Calculations on AlGeTe (R-3m) (wavelength: 940, thickness: 800, diameter: 10, bias: 2.8, gap: HSE06, bands: hse06) with a photodiode's simulation (drift-diffusion, with HSE06's gap and carriers and r2SCAN+rVV10's spectrum) yield a photodiode bandwidth of 64.16 GHz, a quantum efficiency at 940 nm of 10 %, a bandwidth-efficiency product of 6.11 GHz and a saturation current density of 18628.9 A/cm².

Calculations on a boron-for-beryllium substitution (B_{Be}) in wurtzite BeO with HSE06 hybrid DFT yield a metastable transition level above valence band (-2/-3) of 7.97 eV and a metastable transition level below conduction band (-2/-3) of 1.61 eV.

Calculations on Ba2Ag3AlSn4 (P-4m2) with r2SCAN meta-GGA yield a plasma frequency of 4.33 eV, a rms Fermi velocity of 6.86 ×10⁵ m/s, a resistivity times mean free path of 20.1 ×10⁻¹⁶ Ω m², a lowest plasma frequency of 2.20 eV, a highest plasma frequency of 5.07 eV and a resistivity times mean free path along best axis of 15.2 ×10⁻¹⁶ Ω m².

With r2SCAN+rVV10, we obtain for C40H24F4N2O8Ru2 (P-1) an electrons per atom (filled shells, N 2p) of 3.3, a band centre from the Fermi level (filled shells, N 2p) of -5.67 eV, an electrons per atom (filled shells, H 1s) of 0.6, a band centre from the Fermi level (filled shells, H 1s) of -7.37 eV, an electrons per atom (filled shells, Ru 4d) of 6.3 and a band centre from the Fermi level (filled shells, Ru 4d) of -2.83 eV.

Calculations on α-Al2O3 with Slack's formula on r2SCAN's elastic constants yield a lattice thermal conductivity at 300 K by Slack's formula of 52.6 W/(m K). In experiments on it, the thermal conductivity is 35 W/(m K) (α, ceramic, 273 K).

With r2SCAN meta-GGA, we obtain for HfNb2Mo3 (P4/mmm) a width of hyperbolic range of 0.00 eV and a mean interband ε2 from 800 to 2500 nm of 42.

Calculations on the (001) TiCoAs surface (Pnma) (terminated by Co over As) with r2SCAN meta-GGA yield an outer atoms move out from slab middle (Co) of -0.25 Å.

With r2SCAN meta-GGA, we obtain for Pt6InGa (P4/mmm) a states at Fermi level with spin-orbit coupling of 0.70 per eV per atom.

With Boltzmann equation in the hybrid HSE06+D3, we obtain for ScSbTe3 (R3m) (temperature: 300) (remark: k-mesh untested) a mean lattice thermal conductivity at 300 K by the Boltzmann equation in HSE06 of 3.58 W/(m K), a lattice thermal conductivity in its worst direction at 300 K by the Boltzmann equation in HSE06 of 2.18 W/(m K) and a ratio of the best direction's lattice thermal conductivity to the worst's at 300 K by the Boltzmann equation in HSE06 of 1.96.

With r2SCAN+rVV10, we obtain for La5AsS4 (C2/m) a volume of 26.1 Å³/atom.

With r2SCAN meta-GGA, we obtain for Na6Cu9(PO4)8 (P-1) a nearest neighbours (P–O) of 1.53 Å, a nearest neighbours (Cu–O) of 1.89 Å and a nearest neighbours (Na–O) of 2.22 Å.

Calculations on BaIrAl4Si2 (P4/mmm) with r2SCAN meta-GGA yield a formation energy of -0.60 eV/atom.

With r2SCAN meta-GGA, we obtain for Mg3In5Ga3 (P-62m) a states at the Fermi level of 0.39 per eV per atom.

With r2SCAN meta-GGA, we obtain for TiRhPt (P63/mmc) a states at the Fermi level per eV per atom of its element (Ti 3d) of 0.75, a states at the Fermi level per eV per atom of its element (Rh 4d) of 0.44 and a states at the Fermi level per eV per atom of its element (Pt 5d) of 0.29.

Calculations on WPt2 (Immm) with LAK yield a calculated band gap of 0.00 eV.

Calculations on CaZn (Cmcm) with SevenNet-l3i5 (machine-learned potential) yield a formation energy of -0.25 eV/atom.

Calculations on C16H14N4O (P21) with r2SCAN with spin–orbit coupling yield a valence spin splitting of 0.00 meV and a conduction spin splitting of 0.00 meV.

With r2SCAN+rVV10, we obtain for PuC10O2N2H10Cl4 (P-1) an elastic constant (C45) of 1.7 GPa, an elastic constant (C46) of 6.4 GPa and an elastic constant (C56) of 0.4 GPa.

Calculations on UMn2Si2 (I4/mmm) with r2SCAN meta-GGA yield a sizes of spin moments (with spin-orbit coupling, U) of 2.07 μB and a sizes of spin moments (with spin-orbit coupling, Mn) of 3.18 μB.

With r2SCAN meta-GGA, we obtain for SrPdSn3 (I4mm) a superconducting temperature at other mu star (0.10) of 0.68 K and a superconducting temperature at other mu star (0.16) of 0.14 K.

Calculations on Mg3SeS2 (Immm) with HSE06 hybrid DFT yield a calculated least direct gap of 3.22 eV and a calculated band gap with spin-orbit coupling of 3.18 eV.

Calculations on Cs3Fe2Cl9 (P-3m1) with HSE06 hybrid DFT yield a calculated band gap of 3.07 eV.

With r2SCAN meta-GGA, we obtain for Sr3Zn2Al9 (Immm) a mean Bader basin volume (Sr) of 18.7 Å³, a mean Bader basin volume (Zn) of 21.9 Å³ and a mean Bader basin volume (Al) of 22.2 Å³.

With r2SCAN meta-GGA, we obtain for A15 Zr3Au (Pm-3n) a mean linear thermal expansion at 300 K of 8.8 ppm/K, a mean linear thermal expansion from 300 to 1000 K of 9.1 ppm/K, a fully quasi harmonic thermal expansion at 300 K of 9.2 ppm/K, an electrons part of thermal expansion of 0.1 ppm/K, a mean Gruneisen parameter at 300 K of 1.65 and a thermal pressure at 300 K of 3.2 MPa/K.

Calculations on Sn4Si3C (P3m1) (+2.25% (0001) biaxial strain) with HSE06 hybrid DFT (remark: without LO-TO splitting) yield a highest zone-center phonon of 549 cm-1.

Calculations on the neutral palladium vacancy (V_{Pd}) (10-fold site) in ScPdSn (P-62c) (36-atom supercell) with r2SCAN meta-GGA yield a mean outward shift of the defect site's first shell of neighbours of -0.003 Å and a largest shift of a host atom of 0.212 Å.

With r2SCAN+rVV10, we obtain for BaCaRh2Si2 (P4mm) a wavelength (dip in reflectance) of 430 nm and a reflectance (dip in reflectance) of 33 %.

With r2SCAN meta-GGA, we obtain for Ag2Sb3S6 (C2/m) a mean Bader charge (Ag) of 0.51 e, a mean Bader charge (Sb) of 1.29 e and a mean Bader charge (S) of -0.81 e.

Calculations on CaRh6P4 (P-6m2) with r2SCAN meta-GGA yield an electrons per atom (filled shells, Rh 4d) of 8.3, a band centre from the Fermi level (filled shells, Rh 4d) of -3.33 eV, an electrons per atom (filled shells, P 3p) of 3.5 and a band centre from the Fermi level (filled shells, P 3p) of -5.34 eV.

With r2SCAN meta-GGA, we obtain for Sc3Pd2Ge4 (C2/m) an absorption of a small sphere in water (400 to 700 nm) of 14 μm²/μm³ and an absorption of a small sphere in water (700 to 1350 nm) of 5.3 μm²/μm³.

With DFT (PBEsol), we obtain for Sr2Co2In (Immm) (↑↓↑↓ spin stacking of (001) planes) a magnetic moment of 0.00 μB/atom.

Calculations on RuAgF6 (P-31c) (at p = 10 GPa) with GW (G0W0 from HSE06) yield a calculated band gap of 2.91 eV.